Computed values

With r2SCAN, we obtain for In2GaSn in Fm-3m a CIE 1976 lightness of 96, a colour parameter a* of 0.00, a b* (CIELAB color) of 0.00 and a CIELAB chroma C* of 0.00.

With r2SCAN+rVV10, we obtain for La3Te2S in P-3m1 a CIE 1976 lightness of 51, a colour parameter a* of 12, a b* (CIELAB color) of 8 and a CIELAB chroma C* of 14.

Calculations on Pd2Pt5Al in I4/mmm with r2SCAN yield a CIE 1976 lightness of 88, a colour parameter a* of 0.00, a b* (CIELAB color) of 4 and a CIELAB chroma C* of 4.

With r2SCAN, we obtain for AgGaAl14 in Amm2 a CIE 1976 lightness of 96, a colour parameter a* of 0.00, a b* (CIELAB color) of 0.00 and a CIELAB chroma C* of 0.00.